Computed values

crystal, space group, system, functional, bulk modulus [GPa], experiment
Ta4GaSi, P4/mcc, -, DFT-r2SCAN, 214, -
YSb3S6, P21/m, -, DFT-r2SCAN, 26, -
tetragonal ZnHfSc₂, P4/mmm, -, PET-MAD-S 1.6 (machine-learned potential), 69, -
monoclinic Au₂P₂Se₆, C2/m, -, r²SCAN+rVV10, 25, -
PbGe2Si5, I-42m, -, DFT-PBEsol, 74, -
monoclinic Bi₂Sb₂S₃Te₃, Pm, -, rVV10, 29, -
orthorhombic Ga₂Fe₅B₂, Cmce, -, DFT-r2SCAN, 170, -
tetragonal ScCsO₂, I4̄2d, -, r²SCAN+rVV10, 53, -
RhCuZnIn, F-43m, -, DFT-r2SCAN, 148, -
monoclinic Cu₃TiHf, P2₁/m, (2+2) SL, SevenNet-0 (machine-learned potential), 134, -
rhombohedral Au₂CuSn₃, R3̄c, -, DFT-HSE06, 82, -
monoclinic Sn₂TeSe₃, Pm, -, r²SCAN+rVV10, 30, -
K2CaMgF6, Fm-3m, -, DFT-PBEsol, 62, -
rhombohedral Lu₂SrK₇B₁₅O₃₀, R32, -, DFT-r2SCAN, 53, -
ZnGe3Sb2, P-421m, -, DFT-r2SCAN, 54, -
HoAlTeO6, P312, -, r²SCAN+rVV10, 175, -
HfTi2Pd, P4mm, -, DFT-r2SCAN, 136, -
monoclinic Sr₂SiO₄, P2₁/m, -, DFT-r2SCAN, 68, -
orthorhombic ZnCa₃O₄, Cmmm, -, MACE-MPA-0 (machine-learned potential), 111, -
monoclinic Sn₃S₄Se₂, Cm, -, rVV10, 36, -
monoclinic Sn₄IrNi₂, C2/m, -, DFT-r2SCAN, 124, -
monoclinic MoSnCa₂O₆, P2₁/c, -, DFT-r2SCAN, 173, -
cubic UNaO₃, Pm3̄m, -, SevenNet-l3i5 (machine-learned potential), 120, -
tetragonal Sn₄SbAs₅, I4/mmm, -, DFT-r2SCAN, 72, -
Heusler AlCo₂Zr, -, -, DFT-PBEsol, 177, -
tetragonal PtZnS₂, P4₂/mmc, -, DFT-r2SCAN, 104, -
YAl3Ge3, R-3, -, DFT-r2SCAN, 67, -
InAl3N3P, Pm, -, PET-OMAD-S (machine-learned potential), 136, -
CeIrSi3, I4mm, -, DFT-r2SCAN, 129, -
monoclinic Zn₃Mg₂Ba₂, C2/m, -, DFT-r2SCAN, 27, -
V, Im-3m, -, DFT-r2SCAN, 194, bulk modulus 162 GPa
rhombohedral ZnK₄As₂, R3̄m, -, r²SCAN+rVV10, 18, -